{"compound": "Na3CrF6", "space_group": "R3", "method": "r²SCAN+U", "remark": "the magnetic order is undecided", "largest atomic magnetic moment [Bohr magnetons]": 2.41, "Js [T]": 0.28, "energy by which FM order is favored over the best competing order [meV per magnetic atom]": 0.0}